{"formula": "C14H20O3S", "sg": "C2", "xc": "r2SCAN+rVV10", "principal EFG component Vzz at the S site [×10²¹ V/m²]": -1.60, "electric field gradient asymmetry η at the sulfur nucleus": 0.22, "absolute value of eQV_zz/h at the sulfur nucleus [MHz]": 2.69, "max. NQR freq. (S) [MHz]": 1.36}
{"formula": "Y2Pt3InAl4", "sg": "P-4m2", "xc": "r2SCAN meta-GGA", "principal EFG component Vzz at the Y site [×10²¹ V/m²]": 5.67, "electric field gradient asymmetry η at the yttrium nucleus": 0.08, "principal EFG component Vzz at the In site [×10²¹ V/m²]": -6.65, "electric field gradient asymmetry η at the indium nucleus": 0.00, "absolute value of eQV_zz/h at the indium nucleus [MHz]": 124, "max. NQR freq. (In) [MHz]": 20.7}
{"formula": "Na3NbSe4", "sg": "P-43m", "xc": "r2SCAN+rVV10", "principal EFG component Vzz at the Na site [×10²¹ V/m²]": -0.97, "electric field gradient asymmetry η at the sodium nucleus": 0.00, "absolute value of eQV_zz/h at the sodium nucleus [MHz]": 2.45, "max. NQR freq. (Na) [MHz]": 1.22, "principal EFG component Vzz at the Nb site [×10²¹ V/m²]": 0.00, "principal EFG component Vzz at the Se site [×10²¹ V/m²]": 0.90}
{"formula": "BaPb2As2", "sg": "R-3m", "xc": "r2SCAN+rVV10", "principal EFG component Vzz at the As site [×10²¹ V/m²]": -6.50, "electric field gradient asymmetry η at the arsenic nucleus": 0.00, "absolute value of eQV_zz/h at the arsenic nucleus [MHz]": 48.9, "max. NQR freq. (As) [MHz]": 24.4}
{"formula": "La2AlSe", "sg": "Cmcm", "xc": "r2SCAN+rVV10", "principal EFG component Vzz at the Al site [×10²¹ V/m²]": -0.92, "electric field gradient asymmetry η at the aluminum nucleus": 0.57, "absolute value of eQV_zz/h at the aluminum nucleus [MHz]": 3.25, "max. NQR freq. (Al) [MHz]": 0.923, "principal EFG component Vzz at the Se site [×10²¹ V/m²]": -4.07, "electric field gradient asymmetry η at the selenium nucleus": 0.22}
{"formula": "Hf2InP", "sg": "R-3m", "xc": "r2SCAN meta-GGA", "principal EFG component Vzz at the Hf site [×10²¹ V/m²]": 3.38, "electric field gradient asymmetry η at the hafnium nucleus": 0.00, "absolute value of eQV_zz/h at the hafnium nucleus [MHz]": 276, "max. NQR freq. (Hf) [MHz]": 59.1, "principal EFG component Vzz at the In site [×10²¹ V/m²]": -23.9, "electric field gradient asymmetry η at the indium nucleus": 0.00}
{"formula": "Zr12PdZn3", "sg": "P4/mmm", "xc": "r2SCAN meta-GGA", "principal EFG component Vzz at the Pd site [×10²¹ V/m²]": -1.44, "electric field gradient asymmetry η at the palladium nucleus": 0.00, "absolute value of eQV_zz/h at the palladium nucleus [MHz]": 23.0, "max. NQR freq. (Pd) [MHz]": 6.89}
{"formula": "Ba4Au3Bi", "sg": "I4/mmm", "xc": "r2SCAN meta-GGA", "principal EFG component Vzz at the Ba site [×10²¹ V/m²]": 3.68, "electric field gradient asymmetry η at the barium nucleus": 0.30, "absolute value of eQV_zz/h at the barium nucleus [MHz]": 21.0, "max. NQR freq. (Ba) [MHz]": 10.7, "principal EFG component Vzz at the Bi site [×10²¹ V/m²]": -2.78, "electric field gradient asymmetry η at the bismuth nucleus": 0.00}